Fe-Pt compound Fe7Pt (space group No. 229), transition: Curie | r²SCAN linear response, Monte Carlo | Curie temperature by linear response: 1796 K
hexagonal close-packed titanium, -3.6% biaxial strain in the (0001) plane | PET-OMAD-S (machine-learned potential) (remark: without LO-TO splitting) | highest zone-center phonon frequency: 224 cm⁻¹
SrBiO2Cl (space group Cmcm) | r²SCAN+rVV10 | formation energy: -2.29 eV per atom
ordered TlI0.5Br0.5 (space group No. 225) | r²SCAN+rVV10 | static dielectric constant: 41.2
RbCu3Br4 (rubidium copper bromide) (space group No. 23) | DD-r²SCANH with spin-orbit coupling | excess of the least direct gap over the band gap by DD-r2SCANH: 0.49 eV
TcAlGe (technetium aluminum germanide) (space group No. 12) | DFT-r2SCAN | formation energy: -0.42 eV per atom
Ba2CuO4 (barium copper oxide) (space group No. 139) | DFT-r2SCAN | lowest optical vibration at Γ: 99 cm⁻¹ | highest vibration at Γ, without the longitudinal shift: 467 cm⁻¹
LiFe4Al8 (space group I4/mmm) | DFT-r2SCAN | largest atomic moment: 2.01 μB | magnetisation: 0.47 T | size of the spin polarisation at Fermi level: 19 % | lead of parallel spins over the best other order: 25 meV per magnetic atom
cubic trivanadium silicide | DFT-r2SCAN | formation energy: -0.51 eV per atom [experimental value: formation enthalpy = -150.7 kJ/mol, or -0.3905 eV/atom (cubic)]
CdSb2O6 (space group P-31m), on the lattice of PbSb2O6 | HSE06@PBE | computed smallest direct gap: 3.122 eV
Zn3STe2 (space group I-4m2) | PBE0@PBE | computed band gap: 2.73 eV
BaFe2Se3 (barium iron selenide) (space group No. 38) | DFT-r2SCAN | density: 5.30 g/cm³ | energy above competing phases: -23 meV/atom | cohesive energy: 4.25 eV/atom
naphthalene (C10H8) | r²SCAN+rVV10 | density-of-states mass of the electrons: 6.40 mₑ | electron mass in the lightest direction: 2.22 mₑ | electron mass in the heaviest direction: 26.69 mₑ | electrons' distance to the next band at their edge: 0.44 eV | density-of-states mass of the holes: 6.01 mₑ | hole mass in the lightest direction: 2.32 mₑ
Cs2Cu3V2Se8 (cesium copper vanadium selenide) (space group No. 5) | DFT-r2SCAN | formation energy: -0.84 eV per atom
hcp Cd (space group P63/mmc), at 1 GPa | PET-OMat-S (machine-learned potential) | lowest optical phonon at the zone centre (negative if imaginary): 35.18 cm⁻¹
Nb-Fe-Co-Zn compound NbFeCoZn (space group No. 216) | DFT-r2SCAN | volume: 13.2 Å³ per atom